Ba4SrTe5 (I4/mmm) was studied in PET-OMat-S (machine-learned potential), where its cell volume (20 atoms) equals 866.9 Å³ and its volume per atom equals 43.34 Å³.

CdGa4 (C2/m) was studied in r2SCAN meta-GGA (remark: doubtful: it relaxed to a cell whose proportions differ from the given one's by over 8%), where its cell volume V (Z = 2) equals 203.0 Å³.

Within OFR2, GeIr (Pnma) is found to have a unit-cell volume of 124.2 Å³ and a number of formula units Z of 4.

Within HSE06 hybrid DFT, Sc2Zr2Se5S (Pm) is found to have a volume of the unit cell (10 atoms) of 237.4 Å³.

Within r2SCAN+rVV10, ScRuGe (P-62m) is found to have a volume of the unit cell (Z = 3) of 144.8 Å³.

Within DFT-LDA, HgLi2MgSb2 (P-4m2) is found to have a volume of the conventional unit cell of 139.7 Å³ and a number of formula units Z of 1.

Within DFT (PBEsol), C2GeSi (P-4m2) is found to have a cell volume of 44.37 Å³, a number of formula units Z of 1 and a volume per atom of 11.09 Å³.

Within r2SCAN meta-GGA, MgAl8 (I4/mmm) is found to have a cell volume V of 298.0 Å³ and a number of formula units Z of 2.

GdO6TaTi (P312) was studied in r2SCAN meta-GGA, where its unit cell volume (Z = 1) equals 114.4 Å³.

Within r2SCAN meta-GGA, Fr2IrF6 (I4/mmm) is found to have a unit-cell volume of 394.0 Å³ and a number of atoms in the cell of 18.

perovskite CoO3Sr was studied in DFT (PBEsol), where its cell volume equals 54.13 Å³ and its number of atoms in the cell equals 5.

Within DFT (PBEsol), HfMnNiTi (P4mm) is found to have a unit cell volume of 56.32 Å³ and a number of atoms in the cell of 4.